{"formula": "Ta2NbCo6Ga3", "sg": "Immm", "xc": "HSE03", "remark": "doubtful: it includes the strain energy of another functional's geometry", "mixing energy relative to TaCo2Ga and NbCo2Ga in the Fm-3m structure [meV per atom]": 0.528}